Calculated properties

With r²SCAN, we obtain for Sr2BN2F in Pnma a band edge's slope at 300 K (valence edge at a fixed lattice) of 0.42 meV/K, a band edge's zero point shift (valence edge at a fixed lattice) of 200 meV and a band edge's shift at 300 K (valence edge at a fixed lattice) of 273 meV.

With r²SCAN, we obtain for GeS2 in I-42d a band edge's slope at 300 K (valence edge at a fixed lattice) of 0.34 meV/K, a band edge's zero point shift (valence edge at a fixed lattice) of 73 meV and a band edge's shift at 300 K (valence edge at a fixed lattice) of 142 meV.

Calculations on 2H-MoS2 in P6_3/mmc with r²SCAN yield a band edge's slope at 300 K (conduction edge at a fixed lattice) of -0.18 meV/K, a band edge's zero point shift (conduction edge at a fixed lattice) of -35 meV and a band edge's shift at 300 K (conduction edge at a fixed lattice) of -68 meV.

Calculations on CdS in P6_3mc with r²SCAN yield a band edge's slope at 300 K (valence edge at a fixed lattice) of 0.21 meV/K, a band edge's zero point shift (valence edge at a fixed lattice) of 51 meV and a band edge's shift at 300 K (valence edge at a fixed lattice) of 97 meV.

With r²SCAN, we obtain for ordered Ga1.5Al0.5O3 in P-1 a band edge's slope at 300 K (conduction edge at a fixed lattice) of -0.24 meV/K, a band edge's zero point shift (conduction edge at a fixed lattice) of -162 meV and a band edge's shift at 300 K (conduction edge at a fixed lattice) of -198 meV.

Calculations on SrCu2O2 in I4_1/amd with r²SCAN yield a band edge's slope at 300 K (conduction edge at a fixed lattice) of -0.39 meV/K, a band edge's zero point shift (conduction edge at a fixed lattice) of -71 meV and a band edge's shift at 300 K (conduction edge at a fixed lattice) of -158 meV.

Calculations on YAB (YAl3(BO3)4) in R32 with r²SCAN yield a band edge's slope at 300 K (valence edge at a fixed lattice) of 0.14 meV/K, a band edge's zero point shift (valence edge at a fixed lattice) of 684 meV and a band edge's shift at 300 K (valence edge at a fixed lattice) of 716 meV.

With r²SCAN, we obtain for CuGaSiSe4 in I-4 a band edge's slope at 300 K (conduction edge at a fixed lattice) of -0.35 meV/K, a band edge's zero point shift (conduction edge at a fixed lattice) of -43 meV and a band edge's shift at 300 K (conduction edge at a fixed lattice) of -122 meV.